Calculations on Zr$_{6}$CO (#155) with r2SCAN yield a second-order elastic constant C$_{11}$ of 211 GPa, a second-order elastic constant C$_{12}$ of 99.4 GPa, a second-order elastic constant C$_{13}$ of 81.8 GPa, a second-order elastic constant C$_{33}$ of 219 GPa, a second-order elastic constant C$_{44}$ of 60.8 GPa and a second-order elastic constant C$_{14}$ of -9.3 GPa.